Calculated properties

Crystal, Symmetry, Functional, Strongest infrared line [cm-1], Strongest infrared line's intensity [km/mol], Total infrared intensity [km/mol], Highest polar longitudinal frequency [cm-1]
PdRhF₆, P2₁/c, r2SCAN and HSE06, 519, 716, 1953, 600
BaSeS, Cmcm, r2SCAN+rVV10 and r2SCAN, 130, 175, 600, 387
LaGaF₆, Fm3̄m, r2SCAN meta-GGA, 489, 1825, 2647, 599
Ca₃Ag₂F₈, P2/m, r2SCAN meta-GGA, 329, 740, 2998, 454
chalcopyrite MgSnSb₂, -, r2SCAN+rVV10 and r2SCAN, 256, 293, 657, 266
SrAu₂GeS₄, I222, r2SCAN+rVV10 and r2SCAN, 366, 304, 1528, 388
CuGaCl4, P-42c, r2SCAN meta-GGA, 357, 259, 668, 382
LAMOX (La₂Mo₂O₉), P1, r2SCAN meta-GGA, 830, 860, 12836, 956
AlRuO4, P21/c, PBEsol+U, 494, 2035, 9490, 756
MnNbMoO₆, P4₂nm, r2SCAN+U and HSE06, 477, 4525, 17972, 825
Al4V2O9, P-3c1, r2SCAN+U and HSE06, 534, 3844, 14412, 847
FeCrF6, R-3, r2SCAN+U and HSE06, 520, 1527, 3476, 692
Ag₂MgZr₂F₁₄, C2/m, r2SCAN and HSE06, 463, 1117, 8044, 677
BaMnSi₃O₉, P6̄c2, r2SCAN+U and HSE06, 927, 4139, 13399, 1114
La₄O₄S₃, Amm2, r2SCAN meta-GGA, 289, 2222, 8486, 522
Sr₃CaSb₂S, Immm, r2SCAN+rVV10 and r2SCAN, 394, 397, 2329, 407